DFT results

crystal, symmetry, system, functional, remark, result
Ba7Ti(BO3)6, R-3, T = 600 K, r²SCAN, -, κL 0.82 W m⁻¹ K⁻¹; κL (isotopically pure) 0.82 W m⁻¹ K⁻¹; κL at 100 nm grain size 0.78 W m⁻¹ K⁻¹; lattice contribution to the thermal diffusivity 0.33 mm²/s; isochoric volumetric heat capacity 2.45 MJ/(m³ K); specific-heat-weighted anharmonic phonon linewidth in percent of frequency 7.6
PbFeO(BO3), Pnma, T = 300 K, r²SCAN+U, -, κ_lat (a axis) 2.1 W m⁻¹ K⁻¹; lattice thermal conductivity along the b axis 4.0 W m⁻¹ K⁻¹; c-axis phonon thermal conductivity kph 2.8 W m⁻¹ K⁻¹
FeIrBr6, P-31c, T = 300 K, r²SCAN+U+rVV10, -, κL 2.7 W m⁻¹ K⁻¹; κL (isotopically pure) 2.7 W m⁻¹ K⁻¹; κL at 100 nm grain size 1.9 W m⁻¹ K⁻¹; lattice contribution to the thermal diffusivity 1.8 mm²/s; isochoric volumetric heat capacity 1.49 MJ/(m³ K); specific-heat-weighted anharmonic phonon linewidth in percent of frequency 1.2
FeTeS, Pmn2_1, T = 300 K, r²SCAN, -, κ_lat (a axis) 18 W m⁻¹ K⁻¹; lattice thermal conductivity along the b axis 13 W m⁻¹ K⁻¹; c-axis phonon thermal conductivity kph 14 W m⁻¹ K⁻¹
Ca3In2P4, Pnnm, T = 300 K, r²SCAN, -, κ_lat (a axis) 1.5 W m⁻¹ K⁻¹; lattice thermal conductivity along the b axis 1.4 W m⁻¹ K⁻¹; c-axis phonon thermal conductivity kph 2.8 W m⁻¹ K⁻¹
PtSO4, P4_2/m, T = 600 K, r²SCAN, -, κ_lat (a axis) 7.9 W m⁻¹ K⁻¹; lattice thermal conductivity along the b axis 7.9 W m⁻¹ K⁻¹; c-axis phonon thermal conductivity kph 11 W m⁻¹ K⁻¹
Sr2Ni2ZrS5, C2/m, T = 300 K, r²SCAN, -, κ_lat (a axis) 1.6 W m⁻¹ K⁻¹; lattice thermal conductivity along the b axis 2.7 W m⁻¹ K⁻¹; c-axis phonon thermal conductivity kph 1.3 W m⁻¹ K⁻¹
MgZnTe2, Cm, T = 300 K, r²SCAN+rVV10, -, κ_lat (a axis) 8.4 W m⁻¹ K⁻¹; lattice thermal conductivity along the b axis 9.2 W m⁻¹ K⁻¹; c-axis phonon thermal conductivity kph 8.0 W m⁻¹ K⁻¹
Ba2PN3, P-1, at 600 K, r²SCAN, -, κ_lat (a axis) 0.89 W m⁻¹ K⁻¹; lattice thermal conductivity along the b axis 1.1 W m⁻¹ K⁻¹; c-axis phonon thermal conductivity kph 1.1 W m⁻¹ K⁻¹
Sm3(BO3)S3, P-1, T = 300 K, r²SCAN, -, κL 3.2 W m⁻¹ K⁻¹; κL (isotopically pure) 3.3 W m⁻¹ K⁻¹; κL at 100 nm grain size 2.1 W m⁻¹ K⁻¹; lattice contribution to the thermal diffusivity 1.7 mm²/s; isochoric volumetric heat capacity 1.89 MJ/(m³ K); specific-heat-weighted anharmonic phonon linewidth in percent of frequency 2.2
BiInGa2S6, C2/c, T = 300 K, r²SCAN, -, κL 1.2 W m⁻¹ K⁻¹; κL (isotopically pure) 1.2 W m⁻¹ K⁻¹; κL at 100 nm grain size 0.82 W m⁻¹ K⁻¹; lattice contribution to the thermal diffusivity 0.71 mm²/s; isochoric volumetric heat capacity 1.63 MJ/(m³ K); specific-heat-weighted anharmonic phonon linewidth in percent of frequency 7.1
CoIn3, P42/mnm, at 600 K, r²SCAN, "metallic, and in good metals electrons carry most of the heat; by r2SCAN, their part is 17 W/(m K) at 300 K; the lattice part leaves out scattering by electrons, so may be too high", κ_lat (a axis) 0.98 W m⁻¹ K⁻¹; lattice thermal conductivity along the b axis 0.98 W m⁻¹ K⁻¹; c-axis phonon thermal conductivity kph 0.85 W m⁻¹ K⁻¹
Cd5Te4S, R3m, T = 300 K, r²SCAN+rVV10, -, κ_lat (a axis) 3.2 W m⁻¹ K⁻¹; lattice thermal conductivity along the b axis 3.2 W m⁻¹ K⁻¹; c-axis phonon thermal conductivity kph 2.9 W m⁻¹ K⁻¹
KAgP2O6, P2_1/c, T = 300 K, r²SCAN, -, κL 0.79 W m⁻¹ K⁻¹; κL (isotopically pure) 0.79 W m⁻¹ K⁻¹; κL at 100 nm grain size 0.75 W m⁻¹ K⁻¹; lattice contribution to the thermal diffusivity 0.41 mm²/s; isochoric volumetric heat capacity 1.93 MJ/(m³ K)
Ag2MnGaSe4, I-4, T = 300 K, r²SCAN+rVV10, "metallic, and in good metals electrons carry most of the heat; the lattice part leaves out scattering by electrons, so may be too high", κL 1.0 W m⁻¹ K⁻¹; κL (isotopically pure) 1.0 W m⁻¹ K⁻¹; κL at 100 nm grain size 0.77 W m⁻¹ K⁻¹; lattice contribution to the thermal diffusivity 0.64 mm²/s; isochoric volumetric heat capacity 1.61 MJ/(m³ K); specific-heat-weighted anharmonic phonon linewidth in percent of frequency 4.4
Al2S3, Cc, at 300 K, r²SCAN, -, κ_lat (a axis) 14 W m⁻¹ K⁻¹; lattice thermal conductivity along the b axis 10 W m⁻¹ K⁻¹; c-axis phonon thermal conductivity kph 14 W m⁻¹ K⁻¹
BaSr2Si3O9, P-1, T = 300 K, r²SCAN, -, κL 1.5 W m⁻¹ K⁻¹; κL (isotopically pure) 1.5 W m⁻¹ K⁻¹; κL at 100 nm grain size 1.2 W m⁻¹ K⁻¹; lattice contribution to the thermal diffusivity 0.74 mm²/s; isochoric volumetric heat capacity 2.00 MJ/(m³ K); specific-heat-weighted anharmonic phonon linewidth in percent of frequency 2.5
TbBS3, Pna21, at 300 K, r²SCAN, -, κL 2.0 W m⁻¹ K⁻¹; κL (isotopically pure) 2.0 W m⁻¹ K⁻¹; κL at 100 nm grain size 1.4 W m⁻¹ K⁻¹; lattice contribution to the thermal diffusivity 1.2 mm²/s; isochoric volumetric heat capacity 1.76 MJ/(m³ K); specific-heat-weighted anharmonic phonon linewidth in percent of frequency 2.2
Ba2YF7, P2_1/c, T = 300 K, r²SCAN, -, κL 1.3 W m⁻¹ K⁻¹; κL (isotopically pure) 1.3 W m⁻¹ K⁻¹; κL at 100 nm grain size 1.2 W m⁻¹ K⁻¹; lattice contribution to the thermal diffusivity 0.59 mm²/s; isochoric volumetric heat capacity 2.25 MJ/(m³ K); specific-heat-weighted anharmonic phonon linewidth in percent of frequency 5.0
MnV2TeO7, P-1, at 600 K, r²SCAN+U, -, κ_lat (a axis) 3.2 W m⁻¹ K⁻¹; lattice thermal conductivity along the b axis 2.8 W m⁻¹ K⁻¹; c-axis phonon thermal conductivity kph 2.2 W m⁻¹ K⁻¹
BaPtGeO6, P312, T = 600 K, r²SCAN, -, κ_lat (a axis) 2.8 W m⁻¹ K⁻¹; lattice thermal conductivity along the b axis 2.8 W m⁻¹ K⁻¹; c-axis phonon thermal conductivity kph 1.4 W m⁻¹ K⁻¹
Sc2Zr5O13, R3, T = 300 K, r²SCAN, -, κ_lat (a axis) 1.9 W m⁻¹ K⁻¹; lattice thermal conductivity along the b axis 1.9 W m⁻¹ K⁻¹; c-axis phonon thermal conductivity kph 2.2 W m⁻¹ K⁻¹
NbCl4, C2/m, T = 300 K, r²SCAN+rVV10, -, κ_lat (a axis) 0.80 W m⁻¹ K⁻¹; lattice thermal conductivity along the b axis 6.6 W m⁻¹ K⁻¹; c-axis phonon thermal conductivity kph 0.85 W m⁻¹ K⁻¹
Sr2Bi2Te5, P-3m1, at 300 K, r²SCAN+rVV10, -, κ_lat (a axis) 2.1 W m⁻¹ K⁻¹; lattice thermal conductivity along the b axis 2.1 W m⁻¹ K⁻¹; c-axis phonon thermal conductivity kph 0.80 W m⁻¹ K⁻¹